DFT results

[HSE06 with spin–orbit coupling] HfGeO4 (I41/amd), electrons: Seebeck coefficient at 300 K (doping 1e+18 per cm³) = -396 μV/K, Seebeck coefficient at 300 K (doping 1e+19 per cm³) = -207 μV/K, Seebeck coefficient at 300 K (doping 1e+20 per cm³) = -66 μV/K
[HSE06 with spin–orbit coupling] monoclinic Ca4SiN4 (No. 14), free carriers (electrons): Seebeck coefficient at 300 K (doping 1e+18 per cm³) = -406 μV/K, Seebeck coefficient at 300 K (doping 1e+19 per cm³) = -216 μV/K, Seebeck coefficient at 300 K (doping 1e+20 per cm³) = -72 μV/K
[r2SCAN with spin–orbit coupling] tetragonal Cd3HgTe4 (No. 121), free carriers (electrons) (remark: The undoped crystal's own electrons and holes change the coefficient by 10 μV/K or more up to 10¹⁸ per cm³ at 900 K, and the second set's often at heavier doping and lower temperature too. Those values hang on the gap, and on giving electrons and holes the same relaxation time. r2SCAN usually makes a gap too narrow. HSE06 gives these bands a gap of 0.87 eV): Seebeck coefficient at 300 K (doping 1e+18 per cm³) = -151 μV/K, Seebeck coefficient at 300 K (doping 1e+19 per cm³) = -49 μV/K
[r2SCAN with spin–orbit coupling] rhombohedral TaCuO3 (No. 148), holes in the valence band (remark: The undoped crystal's own electrons and holes change the coefficient by 10 μV/K or more up to 10¹⁸ per cm³ at 900 K, and the second set's often at heavier doping and lower temperature too. Those values hang on the gap, and on giving electrons and holes the same relaxation time. r2SCAN usually makes a gap too narrow. HSE06 gives these bands a gap of 2.93 eV; The holes are so heavy that they may hop rather than move in bands, which the calculation assumes): Seebeck coefficient at 300 K (doping 1e+18 per cm³) = 857 μV/K, Seebeck coefficient at 300 K (doping 1e+19 per cm³) = 659 μV/K, Seebeck coefficient at 300 K (doping 1e+20 per cm³) = 460 μV/K, Seebeck coefficient at 300 K (doping 1e+21 per cm³) = 262 μV/K
[r2SCAN with spin–orbit coupling] rhombohedral InZnPS (No. 160), holes in the valence band: Seebeck coefficient at 300 K (doping 1e+18 per cm³) = 464 μV/K, Seebeck coefficient at 300 K (doping 1e+19 per cm³) = 279 μV/K, Seebeck coefficient at 300 K (doping 1e+20 per cm³) = 139 μV/K, Seebeck coefficient at 300 K (doping 1e+21 per cm³) = 39 μV/K
[r2SCAN with spin–orbit coupling] monoclinic Cd2HgTe3 (No. 9), holes in the valence band (remark: The undoped crystal's own electrons and holes change the coefficient by 10 μV/K or more up to 10¹⁸ per cm³ at 600 K and up to 10¹⁹ at 900 K, and the second set's often at heavier doping and lower temperature too. Those values, of which some even have their sign reversed, hang on the gap, and on giving electrons and holes the same relaxation time. r2SCAN usually makes a gap too narrow. HSE06 gives these bands a gap of 0.72 eV): Seebeck coefficient at 300 K (doping 1e+18 per cm³) = 454 μV/K, Seebeck coefficient at 300 K (doping 1e+19 per cm³) = 260 μV/K, Seebeck coefficient at 300 K (doping 1e+20 per cm³) = 99 μV/K, Seebeck coefficient at 300 K (doping 1e+21 per cm³) = 28 μV/K
[r2SCAN with spin–orbit coupling] tetragonal ZnCN2 (No. 122), holes in the valence band: Seebeck coefficient at 300 K (doping 1e+18 per cm³) = 720 μV/K, Seebeck coefficient at 300 K (doping 1e+19 per cm³) = 521 μV/K, Seebeck coefficient at 300 K (doping 1e+20 per cm³) = 323 μV/K, Seebeck coefficient at 300 K (doping 1e+21 per cm³) = 129 μV/K
[HSE06 with spin–orbit coupling] zircon-type TaBO4, free carriers (electrons): Seebeck coefficient at 300 K (doping 1e+18 per cm³) = -802 μV/K, Seebeck coefficient at 300 K (doping 1e+19 per cm³) = -603 μV/K, Seebeck coefficient at 300 K (doping 1e+20 per cm³) = -405 μV/K, Seebeck coefficient at 300 K (doping 1e+21 per cm³) = -207 μV/K